First-principles data

r2SCAN+D4 predicts that Si₂SeS₃ in P2₁, #4 has a cell volume per atom of 24.1 Å3/atom.
r2SCAN meta-GGA predicts that the titanium nickel boride TiNi₂B₄ in Immm, #71 has an interband contribution to ε2 at 3 eV of 12 and an interband contribution to ε2 at 5 eV of 8.8.
r2SCAN meta-GGA predicts that Ag on CdSe(0001) has an interfacial energy σ of 0.56 J m⁻².
HSE06 hybrid DFT gives AlInGa4P4Sb2 in P1 a mean nearest-neighbour (NN) distance of aluminum for a coordination number of 4 of 2.467 Å.
r2SCAN meta-GGA predicts that the strontium cobalt gallium boride SrCo₂Ga₂B in P4/mmm, #123 has a Co 3d electron count per atom (filled states) of 7.9, a normalized first moment of the occupied Co 3d projected density of states about EF of -1.93 eV, a Ga 4s electron count per atom (filled states) of 1.3, a normalized first moment of the occupied Ga 4s projected density of states about EF of -6.35 eV, a Ga 4p electron count per atom (filled states) of 2.4 and a normalized first moment of the occupied Ga 4p projected density of states about EF of -2.59 eV.
HSE06 hybrid DFT gives interstitial H in zircon-type ScAsO4 in I41/amd (remark: further charges may be stable) a trap level Et − Ev (+1/-1) of 4.49 eV and a trap depth Ec − Et (+1/-1) of 1.51 eV.
r2SCAN meta-GGA predicts that intermetallic Sc₄CoAl in F4̄3m, #216 has a mean Bader charge on scandium atoms of 1.16 e, a mean Bader charge on cobalt atoms of -2.73 e and a mean Bader charge on aluminum atoms of -1.69 e.
r2SCAN0 gives pyrochlore ytterbium dititanate a G (polycrystalline average) of 122 GPa, an isotropic modulus of elasticity E of 310 GPa, an isotropic Poisson's ratio of 0.269, an elastic stiffness constant C11 of 404 GPa, an elastic stiffness constant C12 of 134 GPa and an elastic stiffness constant C13 of 134 GPa.